{"compound": "Ge1 Hf5 N8", "space_group": "Pm, no. 6", "method": "GGA-PBE", "unit-cell volume (14 atoms) [Å³]": 218.4}